Computed values

Task: estimate the HSE06 with spin–orbit coupling result for free holes in BaSrZrSnO<sub>6</sub> (F-43m).
Answer: peak relaxation-time-normalized power factor at room temperature 33 ×10¹⁰ W/(m K² s), peak relaxation-time-normalized power factor at 600 K 62 ×10¹⁰ W/(m K² s) and peak relaxation-time-normalized power factor at 900 K 76 ×10¹⁰ W/(m K² s)

Q: What does r2SCAN meta-GGA give for the (1 1 0) surface of CsTh<sub>2</sub>(PO<sub>4</sub>)<sub>3</sub> (C2/c) (terminated by O (out of PO) over 2 O, Cs, P (out of PO) and O)?
A: The energy of filled surface states above the top of the valence band is 0.99 eV, the energy separation of unfilled surface states below the conduction-band bottom is 0.24 eV and the mean tensile surface stress (τ<sub>11</sub> + τ<sub>22</sub>)/2 is 0.8 N/m.

Q: What does r2SCAN meta-GGA give for Cu<sub>3</sub>Al (R-3m)?
A: The DOS at E<sub>F</sub> is 0.27 per eV per atom.

Q: What does r2SCAN meta-GGA give for RbK2NpO5 (Immm)?
A: The neptunium 5f occupation number per atom is 3.5, the DOS-weighted average of E − E<sub>VBM</sub> over occupied Np 5f states is -1.99 eV, the oxygen 2p occupation number per atom is 4.7 and the DOS-weighted average of E − E<sub>VBM</sub> over occupied O 2p states is -1.96 eV.